Simulation summary

compound  symmetry  theory  reflectivity (450 nm) [%]  reflectivity (550 nm) [%]  reflectivity (633 nm) [%]  reflectivity (650 nm) [%]
Ag<sub>3</sub>Te<sub>2</sub>  Ibam  r2SCAN meta-GGA  38  30  21  19
TiIrSi  P-62m  r2SCAN meta-GGA  45  50  54  54
Hf<sub>15</sub>Zr  P-6m2  r2SCAN meta-GGA  57  59  53  53
La<sub>3</sub>MgN<sub>3</sub>  P4/mmm  r2SCAN meta-GGA  20  24  26  25
Mn<sub>2</sub>FeNi  P4mm  r2SCAN meta-GGA  53  58  66  66
Ni2InSn  Pmm2  r2SCAN meta-GGA  39  45  61  63
MgGa2Sn  P4/mmm  r2SCAN meta-GGA  83  85  87  87
Pd<sub>5</sub>Pt<sub>2</sub>Cu  I4/mmm  r2SCAN meta-GGA  67  72  76  77
ScNi<sub>3</sub>C  Pm-3m  r2SCAN meta-GGA  40  41  42  42
Sr<sub>3</sub>NiIn<sub>3</sub>Ge<sub>2</sub>  P-62m  r2SCAN meta-GGA  49  55  59  59
La<sub>6</sub>Co<sub>2</sub>Al  Immm  r2SCAN meta-GGA  59  59  60  60
Sr<sub>2</sub>AgSn<sub>3</sub>  Fmmm  r2SCAN meta-GGA  46  49  49  49
Y<sub>6</sub>InP<sub>2</sub>Se<sub>3</sub>  C2/m  r2SCAN meta-GGA  28  27  32  34
Sr2Ag4Ga3Sn  P-4m2  r2SCAN meta-GGA  61  68  72  72
SrCuAuP  P4/nmm  r2SCAN meta-GGA  31  37  50  50
Y<sub>3</sub>RhPt<sub>2</sub>Zn<sub>3</sub>  P-62m  r2SCAN meta-GGA  49  47  62  64
Ni2PtSe4  Fd-3m  r2SCAN meta-GGA  50  57  60  60
RhPt  Pmmn  r2SCAN meta-GGA  77  81  81  81
ScTi<sub>2</sub>SnN  P4/mmm  r2SCAN meta-GGA  41  47  52  51
Ti<sub>2</sub>Ni<sub>2</sub>PdPtAl<sub>2</sub>  P-4m2  r2SCAN meta-GGA  47  47  42  42
Co<sub>3</sub>Ni  R-3m  r2SCAN meta-GGA  60  63  67  67
SrMgSn  P6<sub>3</sub>mc  r2SCAN meta-GGA  52  61  61  60
LaCo<sub>2</sub>Si<sub>4</sub>  Pnma  r2SCAN meta-GGA  49  51  52  51
Mg<sub>3</sub>ZnSn<sub>2</sub>  Ibam  r2SCAN meta-GGA  71  69  61  59
CuSbTe  P2<sub>1</sub>3  r2SCAN meta-GGA  63  60  55  56
WMo<sub>3</sub>Cr<sub>4</sub>  Pmmm  r2SCAN meta-GGA  58  61  60  60
TiVW  P4/nmm  r2SCAN meta-GGA  51  55  58  58
La<sub>2</sub>Pt<sub>3</sub>AuZn<sub>4</sub>  P-4m2  r2SCAN meta-GGA  48  49  61  62
BiSc<sub>3</sub>N<sub>2</sub>  P6<sub>3</sub>/mmc  r2SCAN meta-GGA  36  53  57  59
Y<sub>2</sub>MgRh<sub>5</sub>Ge<sub>2</sub>  P4/mbm  r2SCAN meta-GGA  40  54  59  59
YMg<sub>4</sub>Ag  Pmma  r2SCAN meta-GGA  67  71  72  72
Y<sub>6</sub>Ni<sub>2</sub>Pt  Immm  r2SCAN meta-GGA  51  56  57  57